Calculated properties

r²SCAN run on KY(SeO4)2 (space group C2/m) finished: average partial charge on potassium by Bader partitioning = 0.91 e, average partial charge on yttrium by Bader partitioning = 2.36 e, average partial charge on selenium by Bader partitioning = 3.02 e, average partial charge on oxygen by Bader partitioning = -1.16 e
r²SCAN run on LaNi4Zn (space group F-43m) finished: average partial charge on lanthanum by Bader partitioning = 1.27 e, average partial charge on nickel by Bader partitioning = -0.35 e, average partial charge on zinc by Bader partitioning = 0.12 e
r2SCAN+rVV10 run on Cs2Ag2PaSe4 (space group C2/m) finished: average partial charge on cesium by Bader partitioning = 0.78 e, average partial charge on silver by Bader partitioning = 0.22 e, average partial charge on protactinium by Bader partitioning = 2.09 e, average partial charge on selenium by Bader partitioning = -1.02 e
r²SCAN run on La3PdSi3 (space group Imm2) finished: average partial charge on lanthanum by Bader partitioning = 1.38 e, average partial charge on palladium by Bader partitioning = -1.13 e, average partial charge on silicon by Bader partitioning = -1.00 e
r2SCAN+U run on Eu2VO4 (space group C2/m) finished: average partial charge on europium by Bader partitioning = 1.75 e, average partial charge on vanadium by Bader partitioning = 1.99 e, average partial charge on oxygen by Bader partitioning = -1.37 e
r²SCAN run on Nb10Ge7 (space group P-31m) finished: average partial charge on niobium by Bader partitioning = 0.83 e, average partial charge on germanium by Bader partitioning = -1.19 e
r2SCAN+rVV10 run on Ta2IrSe6 (space group C2/m) finished: average partial charge on iridium by Bader partitioning = 0.08 e, average partial charge on tantalum by Bader partitioning = 1.83 e, average partial charge on selenium by Bader partitioning = -0.62 e
r²SCAN run on Ir5Ga3 (space group Cmmm) finished: average partial charge on iridium by Bader partitioning = -0.53 e, average partial charge on gallium by Bader partitioning = 0.89 e
r²SCAN run on LaCuZn (space group P-6m2) finished: average partial charge on lanthanum by Bader partitioning = 1.37 e, average partial charge on copper by Bader partitioning = -0.77 e, average partial charge on zinc by Bader partitioning = -0.60 e
r²SCAN run on CaYCuS3 (space group Pnma) finished: average partial charge on calcium by Bader partitioning = 1.54 e, average partial charge on yttrium by Bader partitioning = 2.00 e, average partial charge on copper by Bader partitioning = 0.37 e, average partial charge on sulfur by Bader partitioning = -1.30 e
r²SCAN run on La3Zn3Sn2 (space group Cmcm) finished: average partial charge on lanthanum by Bader partitioning = 1.43 e, average partial charge on zinc by Bader partitioning = -0.64 e, average partial charge on tin by Bader partitioning = -1.18 e
r²SCAN run on Rh5Pt3 (space group P4/mmm) finished: average partial charge on rhodium by Bader partitioning = 0.13 e, average partial charge on platinum by Bader partitioning = -0.21 e
r²SCAN run on Sc4Pt2Al (space group R-3m) finished: average partial charge on scandium by Bader partitioning = 1.54 e, average partial charge on platinum by Bader partitioning = -2.87 e, average partial charge on aluminum by Bader partitioning = -0.41 e
r²SCAN run on Nb3Si (space group I-4) finished: average partial charge on niobium by Bader partitioning = 0.51 e, average partial charge on silicon by Bader partitioning = -1.52 e
r²SCAN run on ScIrAu2 (space group P4/mmm) finished: average partial charge on scandium by Bader partitioning = 1.70 e, average partial charge on iridium by Bader partitioning = -0.68 e, average partial charge on gold by Bader partitioning = -0.51 e
r²SCAN run on Ti3SiC (space group Cmcm) finished: average partial charge on titanium by Bader partitioning = 1.32 e, average partial charge on silicon by Bader partitioning = -1.83 e, average partial charge on carbon by Bader partitioning = -2.12 e
r²SCAN run on Rb3HoTm2O6 (space group C2/m) finished: average partial charge on rubidium by Bader partitioning = 0.81 e, average partial charge on holmium by Bader partitioning = 2.12 e, average partial charge on thulium by Bader partitioning = 2.14 e, average partial charge on oxygen by Bader partitioning = -1.47 e
r2SCAN+rVV10 run on PdSe6Cl2 (space group P21/c) finished: average partial charge on palladium by Bader partitioning = 0.46 e, average partial charge on selenium by Bader partitioning = 0.09 e, average partial charge on chlorine by Bader partitioning = -0.52 e
r2SCAN+rVV10 run on PtSbSe4 (space group C2/m) finished: average partial charge on platinum by Bader partitioning = 0.18 e, average partial charge on antimony by Bader partitioning = 1.09 e, average partial charge on selenium by Bader partitioning = -0.32 e
r²SCAN run on EuPd2Sn2 (space group P4/nmm) finished: average partial charge on europium by Bader partitioning = 1.40 e, average partial charge on palladium by Bader partitioning = -0.89 e, average partial charge on tin by Bader partitioning = 0.18 e
r²SCAN run on Ta4FePt (space group P4/mcc) finished: average partial charge on tantalum by Bader partitioning = 0.75 e, average partial charge on iron by Bader partitioning = -1.32 e, average partial charge on platinum by Bader partitioning = -1.68 e
r²SCAN run on La2PdCu3 (space group Pmm2) finished: average partial charge on lanthanum by Bader partitioning = 1.48 e, average partial charge on palladium by Bader partitioning = -1.09 e, average partial charge on copper by Bader partitioning = -0.62 e
r²SCAN run on InO(OH) (space group P213) finished: average partial charge on indium by Bader partitioning = 1.98 e, average partial charge on oxygen by Bader partitioning = -1.30 e, average partial charge on hydrogen by Bader partitioning = 0.62 e
r²SCAN run on CsH5I2O6F4 (space group P21/c) finished: average partial charge on cesium by Bader partitioning = 0.94 e, average partial charge on hydrogen by Bader partitioning = 0.66 e, average partial charge on iodine by Bader partitioning = 2.85 e, average partial charge on oxygen by Bader partitioning = -1.17 e, average partial charge on fluorine by Bader partitioning = -0.72 e